Calculated properties

Compound  Symmetry  Theory  Result
Cs$_{2}$Y$_{2}$Hg$_{2}$Se$_{3}$S$_{3}$  Cm, monoclinic  vdW-DF-cx  unit cell volume 702.0 Å³; number of formula units Z 2
rhombohedral Sb$_{2}$Se$_{3}$  R$\bar{3}$m, rhombohedral  LDA  unit cell volume (hexagonal axes) 382.8 Å³; number of atoms in the cell 15
Co$_{2}$ZrSi$_{2}$  I4/mmm, tetragonal  r2SCAN  cell volume 132.8 Å³; number of atoms in the cell 10
PtRh$_{3}$Cu$_{2}$Al$_{6}$  I4mm, tetragonal  PET-OMAD-S (machine-learned potential)  volume of the conventional unit cell 317.2 Å³; number of formula units Z 2
chalcopyrite LiInTe$_{2}$  -  RPBE  unit cell volume 572.2 Å³; number of formula units Z 4
ScTiP$_{2}$  R$\bar{3}$m, rhombohedral  LDA  unit cell volume (hexagonal axes) 191.5 Å³; number of atoms in the cell 12; volume per atom 15.96 Å³
Ca$_{3}$Ni$_{2}$Zn$_{2}$P$_{4}$  P$\bar{3}$m1, trigonal  r2SCAN  volume of the unit cell (11 atoms) 200.3 Å³; volume per atom 18.21 Å³
CS$_{2}$  Pbcn, orthorhombic  MACE-MPA-0+D3(BJ) (machine-learned potential)  volume of the unit cell 309.7 Å³; number of formula units Z 4; volume per atom 25.81 Å³
Hf3ZrPd6Ag2  I4mm  HSEsol  unit cell volume 404.5 Å³; number of formula units Z 2
NaCl-type LuN  -  SCAN  cell volume V 105.8 Å³; number of formula units Z 4
orthorhombic-I HfO$_{2}$  Pbca, orthorhombic  MACE-MPA-0+D3(BJ) (machine-learned potential)  unit cell volume (Z = 8) 277.7 Å³
PbMgGe2Cl14  P-31c  vdW-DF-cx  cell volume 1117 Å³; number of atoms in the cell 36
B$_{5}$P$_{2}$AsSb$_{2}$  Imm2, orthorhombic  PET-OMAD-S+D3(BJ) (machine-learned potential)  unit cell volume (20 atoms) 277.9 Å³
PdAuAl$_{2}$  C2/m, monoclinic  TM  unit cell volume 250.5 Å³; number of atoms in the cell 16
Cd$_{6}$SSe$_{2}$Te$_{3}$  P3m1, trigonal  PBEsol  conventional cell volume 366.2 Å³; number of atoms in the cell 12; volume per atom 30.51 Å³
Ba2LaRuO6  P-1  HSE06  unit cell volume 155.1 Å³; number of atoms in the cell 10; volume per atom 15.51 Å³